tetragonal Heusler Rh<sub>2</sub>CoSb, (001)-oriented surface, top layer a half-occupied layer of CoSb, then 2 Rh / r²SCAN / atom-projected moment m of the Co atoms closest to the surface: 2.16 μ_B
Mg<sub>2</sub>NiO<sub>3</sub> (No. 71), (101)-oriented surface, top layer MgO, then NiO / r²SCAN+U / atom-projected moment m of the Ni atoms closest to the surface: 1.61 μ_B
PuRu<sub>3</sub>B<sub>2</sub> (No. 191), (0001)-oriented surface, top layer a half-occupied layer of PuB<sub>2</sub>, then 3 Ru / r²SCAN / atom-projected moment m of the Pu atoms closest to the surface: 5.14 μ_B / atom-projected moment m of the Ru atoms closest to the surface: 0.29 μ_B
CrB-type MnB, (010)-oriented surface, top layer Mn, then B / r²SCAN / atom-projected moment m of the Mn atoms closest to the surface: 3.24 μ_B